DFT results

Compound	Space group	Method	Real part of the relative permittivity at 633 nm	Imaginary part of the dielectric constant at a wavelength of 633 nm
intermetallic Ca3Mg2Al9	Immm, orthorhombic	DFT-r2SCAN	-1.4	32